First-principles data

Compound  Symmetry  Method  Calculated min. direct gap [eV]
CrNb$_{2}$O$_{6}$  Cmc2$_{1}$  r2SCAN+U  1.58
ScAuSi  F-43m  hybrid DFT (HSE06)  1.99
Cs$_{4}$NaAu$_{5}$  Amm2  hybrid DFT (HSE06)  0.53
Lu$_{2}$O$_{2}$(SO$_{4}$)  I$\bar{4}$2m  r2SCAN+rVV10  5.85